First-principles data

| formula | space group | system | functional | remark | result |
|---|---|---|---|---|---|
| graphite (carbon) | #194 | 2D form, N = 3 layers | rev-vdW-DF2 | doubtful | cleaving energy 0.4 J/m2 |
| Hf$_{6}$Ga$_{2}$CN | #225 | - | r2SCAN | - | modulus of rigidity 39 GPa; Young's modulus of elasticity 108 GPa |
| CaPb2Cl6 | P-62m | - | vdW-DF-cx | - | formation energy from the elements -1.7 eV/atom |
| LiSr$_{2}$NiN$_{2}$ | #47 | - | HSE06 | - | formation energy from the elements -0.5 eV/atom |